Simulation summary

When NiYSiC in P4/nmm is calculated with r2SCAN, the 11 component of the elastic stiffness tensor in Voigt notation is 228 GPa, the 12 component of the elastic stiffness tensor in Voigt notation is 104 GPa, the 13 component of the elastic stiffness tensor in Voigt notation is 97.1 GPa, the 33 component of the elastic stiffness tensor in Voigt notation is 268 GPa, the 44 component of the elastic stiffness tensor in Voigt notation is 59.0 GPa and the 66 component of the elastic stiffness tensor in Voigt notation is 104 GPa.
We ran PBEsol on Cu5Pt3 in Cmmm and found that its average volume per atom is 13 Å³/atom.
We ran CHGNet 0.3.0+D3(BJ) (machine-learned potential) on MoSSe in Cm (+2.25% biaxial strain in the (100) plane) and found that its lowest optical phonon frequency at Γ (imaginary shown as negative) is 97.39 cm-1.
When GaTi4Te8 in F-43m is calculated with r²SCAN+rVV10, the relative change in magnetic moment per unit volumetric strain, (dM/M)/(dV/V) is 0.61 and the bulk modulus is 48.2 GPa.
We ran PET-OMAD-S (machine-learned potential) on AgAu3In8 in Pm-3m and found that its average volume per atom is 23 Å³/atom.
We ran r²SCAN+rVV10 on a SnAu2SrS4(011) slab in I222 (top layer half a layer of Sr, then S) and found that its vertical relaxation of surface strontium (negative towards the centre of the slab) is -1.00 Å.
When La on Ca's site next to La on Ca's site in CaF2 in Fm-3m is calculated with PBE0 (remark: the host may rearrange around La_Ca–La_Ca(-2); the host may rearrange around La_Ca(-1)), the binding energy Eb for La_Ca^{-} + La_Ca^{-} → (La_Ca-La_Ca)^{2-} (isolated defects minus complex) is 0.62 eV.
When Ga4AuCa5 in P4/mmm is calculated with r2SCAN, the elastic shear modulus is 28.5 GPa, the Young's modulus E is 70.4 GPa, the Poisson's coefficient ν is 0.24, the volumetric mass density is 4.66 g/cm³, the bulk modulus is 44.7 GPa and the universal anisotropic index is 0.94.
When Mo6SrSe6 in P-6 is calculated with r²SCAN+rVV10, the volumetric mass density is 6.49 g/cm³, the E_compound − E_competing phases is 7 meV atom⁻¹ and the cohesive energy Ec is 4.97 eV/atom.
When SnHgNa2Cl6 in R3 is calculated with PBEsol, the computed minimum direct energy gap is 1.990 eV.
We ran r2SCAN on Lu6UO12 in R-3 (at 600 K) and found that its κL along a in a single 100 nm grain is 1.9 W/m-K, its b-axis κph within one 100 nm crystallite is 1.9 W/m-K and its lattice thermal conductivity κL of an individual 100 nm crystallite along the c axis is 2.4 W/m-K.
We ran r²SCAN+rVV10 on a Ba2SnO4(001)/GaAs(100) stack and found that its work of separation per unit area is 1.01 J/m², its shortest film–substrate distance is 1.94 Å and its interfacial dipole energy is -3.25 eV.
We ran r²SCAN+U on CaMoSbO6 in C2/c and found that its ΔEf is -2.2 eV/atom.
We ran r2SCAN on PdAu2Zn in I4/mmm and found that its C_abs/V of a small sphere in water (400–700 nm) is 23 μm²/μm³ and its C_abs/V of a small sphere in water (700–1350 nm) is 4.6 μm²/μm³.
We ran a learned potential on amorphous Si62Al38 oxynitride with 18% N and found that its specific mass is 2.600 g/cm³, its number density is 77.667 atoms/nm³ and its ⟨CN_cation⟩ is 4.092.
When Al5NiMnHf in I4mm is calculated with r2SCAN, the magnetic moment per atom is 0.4 μ_B/atom.